When the 57Fe Mössbauer resonance in C₉H₆FeO₈ (space group P1̄, #2) is calculated with r2SCAN+rVV10, the isomeric shift of Fe referred to alpha iron is -0.31 mm/s, the quadrupole splitting (QS) at the Fe site is 0.46 mm/s, the EFG Vzz (Fe) is 2.69 ×10²¹ V/m² and the Fe-site field-gradient asymmetry parameter is 0.36.